NbTa2Mg3N6 [C2/m]
functional: PBEsol+DMFT
electronic heat capacity coefficient: 8.64 mJ/(mol K²)

BiSnSr [Cmcm]
functional: r²SCAN+rVV10
energy above the convex hull: 84 meV/atom
E_coh: 3.25 eV atom⁻¹
electronic density of states at the Fermi level N(EF): 0.32 per eV per atom
bare electronic specific heat coefficient γ: 2.28 mJ/(mol K²)
ρ: 6.72 g/cm3
E_form (SOC): -0.602 eV atom⁻¹

Zn2Ag4Zr3 [Cccm], temperature: 300
functional: PET-OMAD, anharmonic (SCPH), at 300 K, on a structure that the potential relaxed and DFT didn't
V(300 K) from SCPH with an ML potential: 17.69 A^3/atom
lattice vibrational entropy at T = 300 K (SCPH, ML force field): 340.2 J/(mol K)

RhSrSb [P2_1/c]
functional: ab initio molecular dynamics (r²SCAN+rVV10, at a learned potential's melting point)
ΔH_fus (AIMD): 69.9 kJ/mol
volume expansion on melting ΔV/Vs: 5.5 %
volume of the solid at the calculated melting point from ab initio molecular dynamics: 27.26 A^3/atom
DFT-MD liquid density ρL at the computed Tm: 6.01 g/cm3
atom-averaged self-diffusivity of the melt at the predicted melting point from first-principles molecular dynamics: 0.9 10⁻⁵ cm²/s
AIMD density of states at the Fermi level of the liquid at the calculated melting point: 0.62 per eV and atom

Ag2PbIrBr8 [P2/m]
functional: r²SCAN+rVV10
energy above the convex hull: 25 meV/atom
E_coh: 2.93 eV atom⁻¹
electronic density of states at the Fermi level N(EF): 0.71 per eV per atom
bare electronic specific heat coefficient γ: 19.9 mJ/(mol K²)
ρ: 6.21 g/cm3
E_form (SOC): -0.501 eV atom⁻¹

ReMgPb2O6 [Fm-3m]
functional: r2SCAN
energy above the convex hull: 18 meV/atom
E_coh: 5.00 eV atom⁻¹
electronic density of states at the Fermi level N(EF): 0.32 per eV per atom
bare electronic specific heat coefficient γ: 7.6 mJ/(mol K²)
ρ: 9.54 g/cm3
E_form (SOC): -1.728 eV atom⁻¹

PuScI4 [P2/m]
functional: r²SCAN+rVV10
energy above the convex hull: 32 meV/atom
E_coh: 3.61 eV atom⁻¹
electronic density of states at the Fermi level N(EF): 0.36 per eV per atom
bare electronic specific heat coefficient γ: 5.10 mJ/(mol K²)
ρ: 6.00 g/cm3
E_form (SOC): -1.268 eV atom⁻¹

Al5RhSc6 [Cmmm]
functional: r2SCAN
energy above the convex hull: 41 meV/atom
E_coh: 4.52 eV atom⁻¹
electronic density of states at the Fermi level N(EF): 0.35 per eV per atom
bare electronic specific heat coefficient γ: 9.8 mJ/(mol K²)
ρ: 3.74 g/cm3

In4HgSe3 [Pmn2_1]
functional: r²SCAN+rVV10
energy above the convex hull: 124 meV/atom
E_coh: 2.80 eV atom⁻¹
electronic density of states at the Fermi level N(EF): 0.013 per eV per atom
bare electronic specific heat coefficient γ: 0.24 mJ/(mol K²)
ρ: 5.78 g/cm3
E_form (SOC): -0.384 eV atom⁻¹

NiInBi [P63mc]
functional: PBEsol+DMFT
electronic heat capacity coefficient: 4.578 mJ/(mol K²)

LiCaAlF6 [P-31c]
functional: r²SCAN, quasi-harmonic to first order, at constant pressure, with the electrons' part, if any
CP (r²SCAN, T = 300 K): 181.8 J/(mol K)
experiment: LiCaAlF6 (P-31c): heat capacity = 176 J/(mol K) (single crystal, Cr-doped)

Co3CuO4 [I4/mcm]
functional: harmonic phonons (r²SCAN+U, with PBEsol+U's Born charges)
ratio of upper to lower edge of the lowest phonon band gap (r2SCAN+U, 1 if no gap): 1
vibrational zero-point energy at the r2SCAN+U level: 54.8 meV/atom
phonon entropy at 298 K calculated with r²SCAN+U: 169.6 J/(mol K)
phonon heat capacity at 298 K in the harmonic approximation (r2SCAN+U): 165.6 J/(mol K)
harmonic volumetric heat capacity at 298 K (r2SCAN+U): 3.56 MJ/(m³·K)

V6Ni16Si7 [Fm-3m]
functional: r2SCAN
energy above the convex hull: 0.0 meV/atom
E_coh: 5.16 eV atom⁻¹
electronic density of states at the Fermi level N(EF): 0.64 per eV per atom
bare electronic specific heat coefficient γ: 43.8 mJ/(mol K²)
ρ: 7.20 g/cm3

InY3O6 [R-3]
functional: r²SCAN, harmonic
S_vib(298 K, r2SCAN): 202 J/(mol K)
maximum Γ-point phonon frequency ω_max (r²SCAN, no non-analytic term correction): 614 1/cm
largest imaginary phonon frequency (r2SCAN, given as negative, 0 if none): 0 1/cm
lowest zone-centre optical mode frequency calculated with r2SCAN (negative if imaginary): 98 1/cm
avg. phonon freq. (DFT, r2SCAN): 319 1/cm
phonon zero-point energy computed with the r2SCAN functional: 59.4 meV/atom

ZrRh2Si [Cmcm]
functional: r2SCAN
energy above the convex hull: 22 meV/atom
E_coh: 6.34 eV atom⁻¹
electronic density of states at the Fermi level N(EF): 0.52 per eV per atom
bare electronic specific heat coefficient γ: 4.88 mJ/(mol K²)
ρ: 8.80 g/cm3

Ni7W [P-6m2], uniaxial strain ε = -3% along [1-100]
functional: PBEsol+DMFT
electronic heat capacity coefficient: 21.136 mJ/(mol K²)

hcp Li [P63/mmc]
functional: r2SCAN
energy above the convex hull: 0.0 meV/atom
E_coh: 1.58 eV atom⁻¹
electronic density of states at the Fermi level N(EF): 0.46 per eV per atom
bare electronic specific heat coefficient γ: 1.09 mJ/(mol K²)
ρ: 0.55 g/cm3
experiment: density = 0.544 g/cm³ (hcp, 78 K, X-ray diffraction); Li (Im-3m): cohesive energy = 38.1 kcal/mol, or 1.65 eV per atom (298 K); Li (bcc, Im-3m): Sommerfeld coefficient = 1.63 mJ/(mol K²)

In5GaS8 [I-4]
functional: r2SCAN
energy above the convex hull: 112 meV/atom
E_coh: 3.40 eV atom⁻¹
electronic density of states at the Fermi level N(EF): 0.25 per eV per atom
bare electronic specific heat coefficient γ: 8.1 mJ/(mol K²)
ρ: 4.55 g/cm3

AuSc4Se2S [P2/m]
functional: r2SCAN
energy above the convex hull: 77 meV/atom
E_coh: 5.05 eV atom⁻¹
electronic density of states at the Fermi level N(EF): 0.58 per eV per atom
bare electronic specific heat coefficient γ: 11.04 mJ/(mol K²)
ρ: 5.83 g/cm3
E_form (SOC): -1.624 eV atom⁻¹

half-Heusler BiPdY [F-43m]
functional: r2SCAN
50 K vibrational entropy: 17.1 J/(mol K)
100 K vibrational entropy: 49.8 J/(mol K)
200 K vibrational entropy: 95.1 J/(mol K)
298 K vibrational entropy: 123.9 J/(mol K)
600 K vibrational entropy: 175.2 J/(mol K)
1000 K vibrational entropy: 213.3 J/(mol K)

RuCrVSi [F-43m]
functional: r2SCAN
energy above the convex hull: 34 meV/atom
E_coh: 5.25 eV atom⁻¹
electronic density of states at the Fermi level N(EF): 0.43 per eV per atom
bare electronic specific heat coefficient γ: 4.08 mJ/(mol K²)
ρ: 7.72 g/cm3

RuMoWV [F-43m]
functional: PBEsol+DMFT
electronic heat capacity coefficient: 11.852 mJ/(mol K²)

hP16-WB3
functional: r2SCAN
energy above the convex hull: 11 meV/atom
E_coh: 6.94 eV atom⁻¹
electronic density of states at the Fermi level N(EF): 0.06 per eV per atom
bare electronic specific heat coefficient γ: 0.60 mJ/(mol K²)
ρ: 9.81 g/cm3
E_form (SOC): -0.286 eV atom⁻¹

PbTiScN [P-3m1], P-3m1 ordered phase, 0% dissimilar pairs
functional: PBEsol+DMFT
electronic heat capacity coefficient: 5.824 mJ/(mol K²)